{"formula": "α-Li2MnSnS4", "xc": "r2SCAN", "Mn 3d PDOS per atom integrated over occupied states": 5.3, "occupied Mn 3d band center relative to the valence band maximum [eV]": -2.12, "Sn 5s PDOS per atom integrated over occupied states": 1.2, "occupied Sn 5s band center relative to the valence band maximum [eV]": -8.25, "Sn 5p PDOS per atom integrated over occupied states": 2.0, "S 3p PDOS per atom integrated over occupied states": 5.0}
{"formula": "intermetallic Pt2Pd3Zn2", "case": "(100) surface slab, about 13 Å thick, orientation given in the ordered crystal's axes, with gold in place of the outermost palladium", "xc": "vdW-DF-cx", "mean density of states in a window of roughly ±0.2 eV centred on EF [states/eV per atom]": 0.511}
{"formula": "monoclinic Cu2CdGeSe3S", "sg": "Cm", "xc": "PBEsol", "energy of mixing ΔE_mix (reference states: Cu2CdGeSe4 and Cu2CdGeS4, both in space group I-42m) [meV/atom]": 2.403}
{"formula": "La3NiAlS7", "sg": "P63", "case": "at 300 K", "xc": "r2SCAN", "lattice thermal conductivity (kL) [W/(m·K)]": 1.8, "isotopically pure lattice thermal conductivity [W/(m·K)]": 1.8, "lattice thermal conductivity at a crystallite size of 100 nm [W/(m·K)]": 1.2, "lattice thermal diffusivity (D_lat) [mm²/s]": 1.1, "isochoric heat capacity per unit volume [MJ/(m³ K)]": 1.66, "heat-capacity-weighted phonon–phonon linewidth in per cent of frequency": 2.3}
{"formula": "triclinic Zn2SnSiSbP3", "sg": "P1", "xc": "PBEsol", "remark": "doubtful", "static dielectric constant ε0": 15.8}
{"formula": "La2Pt9Zn", "sg": "Cmmm", "xc": "r2SCAN", "La 5d contribution to N(EF) in states per eV per La atom": 0.24, "La 4f contribution to N(EF) in states per eV per La atom": 0.050, "Pt 5d contribution to N(EF) in states per eV per Pt atom": 0.37, "Zn 3d contribution to N(EF) in states per eV per Zn atom": 0.010}
{"formula": "rhombohedral intermetallic Ni6Zn", "sg": "R-3", "xc": "r2SCAN", "maximum local moment m_max [μB]": 0.66, "net magnetization [T]": 0.54, "magnitude of the spin polarization at the Fermi level [%]": 68, "energy of the lowest non-ferromagnetic order relative to the ferromagnetic state [meV per magnetic atom]": 43}
{"formula": "cubic intermetallic TiMnIr2", "sg": "Fm-3m", "xc": "r2SCAN", "total DOS at the Fermi energy calculated with SOC [per eV per atom]": 0.13, "atomization energy per atom with SOC [eV atom⁻¹]": 5.93}
{"formula": "orthorhombic LaLuSe3 (lanthanum lutetium selenide)", "sg": "Pnma", "xc": "SG4", "hole eff. mass (directional harmonic avg.) [m0]": 0.357}
{"formula": "rhombohedral V2PdC (vanadium palladium carbide)", "sg": "R-3m", "xc": "r2SCAN", "shortest V–C distance [angstrom]": 1.99, "shortest V–Pd distance [angstrom]": 2.74}
{"formula": "Nb7Au", "sg": "P4/mmm", "xc": "optPBE-vdW", "elastic modulus C33 [GPa]": 257.1, "elastic modulus C44 [GPa]": 43.74, "Hill-averaged Poisson ratio": 0.389, "vL (polycrystal) [km/s]": 4.860, "polycrystalline transverse sound velocity [km/s]": 2.071, "elastic Debye temperature θD [K]": 265.3}
{"formula": "alpha-Sr2P2O7", "xc": "r2SCAN", "pressure coefficient of the band gap dE_g/dP [meV/GPa]": 52.2, "computed ∂Eg/∂(ln V) [eV]": -3.55, "computed dE_g^dir/d ln V [eV]": -3.55, "modulus of hydrostatic compression [GPa]": 68.1}